Calculated properties

Gd3Ga5O12 in Ia-3d was studied in r²SCAN, where its mass-specific heat capacity at room temperature equals 0.385 kJ/(kg K).
α-quartz-type GaAsO4 was studied in r²SCAN, where its mass-specific heat capacity at room temperature equals 0.509 kJ/(kg K).